Calculated properties

Al2GaPAs2 [Imm2] by GFN1-xTB (tight binding) -> mean atomic volume 22.1 Å3/atom
La2ScSb3 [C2/m] by r2SCAN+rVV10 -> mean atomic volume 31.5 Å3/atom